r2SCAN run on Hf5 N2(100) slab (C2/c), a half layer of Hf termination above Hf and N finished: average surface stress (fxx + fyy)/2 (positive in tension) = 1.7 N/m
r2SCAN+rVV10 run on LaSb2 (lanthanum diantimonide) (Cmce), (101)-oriented surface, La termination above Sb finished: average surface stress (fxx + fyy)/2 (positive in tension) = 0.9 N/m
r2SCAN run on Pd5 Zr1(010) slab (Cmmm), 2 Pd termination above ZrPd finished: average surface stress (fxx + fyy)/2 (positive in tension) = 1.5 N/m
r2SCAN+U run on Ca4 Mn2 O7(100) slab (Cmce), 2 O termination above 2 Ca finished: average surface stress (fxx + fyy)/2 (positive in tension) = 2.1 N/m
r2SCAN run on L12 Cu3Au(111) slab (Pm-3m), Cu3Au termination above Cu3Au finished: average surface stress (fxx + fyy)/2 (positive in tension) = 2.1 N/m
r2SCAN+rVV10 run on Ba3Zn2P4 (C2/m), (010) surface, ending in Ba3Zn2P4 over Ba3Zn2P4 finished: average surface stress (fxx + fyy)/2 (positive in tension) = 0.4 N/m
r2SCAN+rVV10 run on C11H11NO5Zn(10-2) slab (P-1), H (out of COH2) termination above CH2 (out of C5H3), a half layer of H, O (out of O2H), a half layer of H, OH (out of O2H), a half layer of H, N, C4H (out of C5H3), C, ZnCH, O, 3 C, COH (out of COH2) and H finished: average surface stress (fxx + fyy)/2 (positive in tension) = 0.0 N/m
r2SCAN+rVV10 run on Cs3NaPt2(CN)8·3H2O(010) slab (C2/c), Pt2C8N6 termination above 2 N finished: average surface stress (fxx + fyy)/2 (positive in tension) = 0.1 N/m
r2SCAN+rVV10 run on Rb1 S2 Yb1(10-11) slab (R-3m), a half layer of Rb termination above S finished: average surface stress (fxx + fyy)/2 (positive in tension) = 0.5 N/m
r2SCAN+rVV10 run on Sc2Te3 (scandium(III) telluride) (C2/m), (010)-oriented surface, ScTe2 termination above Sc2Te2 finished: average surface stress (fxx + fyy)/2 (positive in tension) = 0.1 N/m
r2SCAN run on In9 Ni4 Y11(010) slab (Cmmm), 2 In termination above 2 Y finished: average surface stress (fxx + fyy)/2 (positive in tension) = 0.5 N/m
r2SCAN run on Co4N (Pm-3m), (110) surface, ending in half a plane of Co2N over 2 Co finished: average surface stress (fxx + fyy)/2 (positive in tension) = 1.6 N/m
r2SCAN run on CaLaZn3 (Cmcm), (001) surface, ending in CaLaZn3 over CaLaZn3 finished: average surface stress (fxx + fyy)/2 (positive in tension) = 0.2 N/m
r2SCAN run on C3 Hf2 Zr1(10-10) slab (P-3m1), C (out of HfC) termination above Hf (out of HfC) and ZrC finished: average surface stress (fxx + fyy)/2 (positive in tension) = -0.4 N/m
r2SCAN run on Ga4NbO8 (C2/m), (20-1) surface, ending in O over Ga finished: average surface stress (fxx + fyy)/2 (positive in tension) = 1.7 N/m
r2SCAN+rVV10 run on ordered Mg0.25Hg0.5Cd0.25Se(102) slab (I-42m), MgHg2CdSe4 termination above MgHg2CdSe4 finished: average surface stress (fxx + fyy)/2 (positive in tension) = 0.3 N/m
r2SCAN run on ordered ScMg0.5Zn1.5(0001) slab (P-3m1), a half layer of Mg termination above Zn finished: average surface stress (fxx + fyy)/2 (positive in tension) = 0.7 N/m
r2SCAN+rVV10 run on UNBr (P4/nmm), (001) surface, ending in Br over U finished: average surface stress (fxx + fyy)/2 (positive in tension) = 1.0 N/m
r2SCAN run on LaCoO3 (Pnma), (100) surface, ending in O over LaCoO finished: average surface stress (fxx + fyy)/2 (positive in tension) = 0.7 N/m
r2SCAN run on Er2 In1 Pd2(100) slab (P4/mbm), a half layer of In termination above Pd finished: average surface stress (fxx + fyy)/2 (positive in tension) = 0.7 N/m
r2SCAN run on B20 FeGe (P213), (110) surface, ending in Ge over Ge and Fe finished: average surface stress (fxx + fyy)/2 (positive in tension) = 2.4 N/m
r2SCAN+rVV10 run on ZnTe (zinc telluride) (P6_422), (10-12)-oriented surface, ZnTe termination above ZnTe and ZnTe finished: average surface stress (fxx + fyy)/2 (positive in tension) = 0.5 N/m
r2SCAN run on Ga8 Rh3 Y3(100) slab (Immm), Ga8 Rh3 Y3 termination above Ga8 Rh3 Y3 finished: average surface stress (fxx + fyy)/2 (positive in tension) = 2.0 N/m
r2SCAN run on Nb1 S2 Sn1(10-11) slab (P6_3/mmc), a half layer of Sn termination above S finished: average surface stress (fxx + fyy)/2 (positive in tension) = -0.1 N/m
r2SCAN+U run on Co1 Ge1 Na2 O4(010) slab (Pc), O termination above NaCo, O and O finished: average surface stress (fxx + fyy)/2 (positive in tension) = 0.0 N/m
r2SCAN run on LaAsO (P21/m), (100) surface, ending in La over O finished: average surface stress (fxx + fyy)/2 (positive in tension) = 0.5 N/m
r2SCAN+rVV10 run on Ag1 Hg2 In1 S4(001) slab (I-42m), a half layer of Hg termination above 2 S finished: average surface stress (fxx + fyy)/2 (positive in tension) = 0.2 N/m
r2SCAN run on Ca1 Se6 Y5(001) slab (C2/m), a half layer of CaY2 termination above 3 Se finished: average surface stress (fxx + fyy)/2 (positive in tension) = 0.2 N/m
r2SCAN run on CuAl2-type iron distannide(100) slab, Sn termination above Fe finished: average surface stress (fxx + fyy)/2 (positive in tension) = 1.0 N/m
r2SCAN run on Bi1 Fe1 O4(110) slab (I4_1md), 2 O termination above BiFe finished: average surface stress (fxx + fyy)/2 (positive in tension) = 1.5 N/m
r2SCAN run on Ge2 Ru2 Y1(103) slab (I4/mmm), Ru termination above Ge finished: average surface stress (fxx + fyy)/2 (positive in tension) = 0.9 N/m
r2SCAN run on ErP (Fm-3m), (111) surface, ending in half a plane of Er over P finished: average surface stress (fxx + fyy)/2 (positive in tension) = -1.1 N/m